According to PBEsol, Sc3Co4P4 (Immm) has a unit cell volume of 280.3 Å³ and a number of atoms in the cell of 22.
At the PBEsol level, GaO (Immm) shows a unit cell volume (8 atoms) of 107.4 Å³.
According to LDA, 3R-MoS2 (R3m) has a unit cell volume (hexagonal axes, Z = 3) of 150.9 Å³.
At the PBE level, YFe4Si2 (Pmn21) shows a unit cell volume (Z = 2) of 189.6 Å³.
At the MACE-MPA-0 (machine-learned potential) level, RuSe<sub>2</sub> (P4<sub>2</sub>/mnm) shows a unit cell volume of 123.7 Å³ and a number of atoms in the cell of 6.
According to r²SCAN, Mn<sub>4</sub>NiCo<sub>3</sub> (Im-3m) has a unit cell volume (16 atoms) of 187.4 Å³.
At the r²SCAN level, Pd<sub>3</sub>Sr<sub>2</sub> (Cmce) shows a unit cell volume (Z = 4) of 467.8 Å³.
According to PET-MAD-S 1.6 (machine-learned potential), Ba2CaMgCd2P2As2 (Cm) has a unit cell volume of 524.9 Å³ and a number of formula units Z of 2.
According to r²SCAN, ZnPt<sub>2</sub>H (I-4m2) has a unit cell volume of 95.36 Å³ and a number of atoms in the cell of 8.
According to MS2, half-Heusler FeVSb has a unit cell volume of 188.4 Å³ and a number of formula units Z of 4.
At the SevenNet-l3i5 (machine-learned potential) level, tetragonal SrC<sub>2</sub> (I4/mmm) shows a unit cell volume of 116.3 Å³, a number of formula units Z of 2 and a volume per atom of 19.38 Å³.
According to r²SCAN, Ni<sub>6</sub>MnHf (Fm-3m) has a unit cell volume (32 atoms) of 382.4 Å³ and a volume per atom of 11.95 Å³.
According to LDA, ScCaAs (P4/nmm) has a unit cell volume (6 atoms) of 131.4 Å³.
According to PBEsol, CuIn2S4 (I-4) has a unit cell volume of 313.0 Å³, a number of atoms in the cell of 14 and a volume per atom of 22.36 Å³.
At the r²SCAN level, HfTaNb4 (P4/mmm) shows a unit cell volume (Z = 1) of 112.0 Å³.
According to optB88-vdW, SnNi<sub>4</sub>U (F-43m) (remark: doubtful) has a unit cell volume of 349.4 Å³, a number of atoms in the cell of 24 and a volume per atom of 14.56 Å³.
According to HSE06, VAlO<sub>4</sub> (P2/c) has a unit cell volume of 108.5 Å³, a number of atoms in the cell of 12 and a volume per atom of 9.038 Å³.
According to PBE0, Mg<sub>2</sub>BaH<sub>6</sub> (P4/mmm) has a unit cell volume (Z = 1) of 123.5 Å³.
At the PBEsol level, Sc4Se3O4 (Amm2) shows a unit cell volume (22 atoms) of 329.1 Å³.
According to PET-OMat-S (machine-learned potential), Cs2BrI (P4/mmm) has a unit cell volume (4 atoms) of 186.6 Å³ and a volume per atom of 46.66 Å³.
At the PET-OMat-S (machine-learned potential) level, Ag<sub>3</sub>CuHf<sub>2</sub>Sc<sub>2</sub> (I4mm) shows a unit cell volume of 310.1 Å³ and a number of atoms in the cell of 16.
According to LDA, Ga<sub>2</sub>Cs<sub>2</sub>Br<sub>3</sub>Cl<sub>3</sub> (Fmm2) has a unit cell volume (40 atoms) of 1143 Å³.
According to PBEsol, TiSc<sub>2</sub>S<sub>4</sub> (Cmmm) has a unit cell volume of 257.7 Å³, a number of formula units Z of 2 and a volume per atom of 18.41 Å³.
According to r²SCAN, MnHfGe (I4/mmm) has a unit cell volume (12 atoms) of 201.4 Å³.